Computed values

TlSrVO4 (P212121), at T = 300 K; DFT-r2SCAN; frequency below which heat is carried (50%) 35 cm-1; frequency below which heat is carried (90%) 218 cm-1
GaPOS3 (P1); DFT-HSE06; electronic permittivity 4.22; refractive index 2.05; birefringence 0.256; reflectance below the gap 0.119; electronic polarisability 15.7 Å³ per formula unit
CuSiSO2 (Pmc21), P = 4 GPa; DFT-r2SCAN; density of states within about 0.2 eV of the Fermi level 0.292 states/eV per atom; spin polarisation near the Fermi level -71.05 %; largest spin moment on one atom 0.252 μB
CrHfTaO6 (P42nm); r²SCAN+U; highest phonon frequency 837 cm-1; mean phonon frequency 379 cm-1; Debye temperature of the mean phonon frequency 727 K; widest phonon gap 28 cm-1; zero point energy 70.5 meV/atom; isochoric specific heat at 298 K 0.329 J/(g K)
Cs3Sb2Br6Cl3 (P-3m1); r²SCAN+rVV10; quadrupole coupling size (Br) 228 MHz; highest NQR line (Br) 114 MHz; field gradient Vzz (Cl) 11.7 ×10²¹ V/m²; field gradient's asymmetry (Cl) 0.01; quadrupole coupling size (Cl) 23.2 MHz; highest NQR line (Cl) 11.6 MHz
W3Pt2 (P63/mmc); DFT-PBEsol; volume 18.0 Å³ per atom
Ni3Ir2Ga3 (Cmmm); DFT-r2SCAN; bulk modulus 216 GPa
YMg2Pt2 (I4/mmm); DFT-r2SCAN; width of hyperbolic range 0.00 eV; mean interband ε2 from 800 to 2500 nm 33
ThOI (R-3m); r²SCAN+rVV10; electron mass (in the ab plane) 1.7 m_e; electron mass (along c) 0.49 m_e
Rh2Pd6ZnIn7 (P4/mmm); r²SCAN+rVV10; bulk modulus 153 GPa
ThTeS (Pnma); r²SCAN+rVV10; mean Bader basin volume (Th) 21.2 Å³; mean Bader basin volume (Te) 34.1 Å³; mean Bader basin volume (S) 23.6 Å³
CuPd(110) on W-ended WC(0001) (tungsten carbide structure); r²SCAN+rVV10; work of separation 4.51 J/m²; work of adhesion (at most twice the metal's surface energy) 3.90 J/m²; contact angle 0 degrees; spacing 2.21 Å
ZrGeSb (P4/nmm); DFT-r2SCAN; highest phonon frequency 218 cm-1; mean phonon frequency 150 cm-1; Debye temperature of the mean phonon frequency 288 K; widest phonon gap 0 cm-1; zero point energy 27.9 meV/atom; isochoric specific heat at 298 K 0.250 J/(g K)
AgScSnTe3 (P21/m); r²SCAN+rVV10 shifted to the HSE06 gap; refractive index at long wavelengths 3.88; electronic permittivity 15.1; refractive index at 589 nm 5.46; birefringence at long wavelengths 0.385; birefringence at 589 nm 0.955; onset of direct absorption at 1 per μm 1.55 eV
Rb3NdAc2S6 (C2/m); r²SCAN+rVV10; hole mass (along a) 1.4 m_e; hole mass (along b) 1.4 m_e; hole mass (normal to the ab plane) 4.2 m_e
In2GeTe4 (I-4); r²SCAN + spin-orbit coupling; r2SCAN gap with the coupling 0.71 eV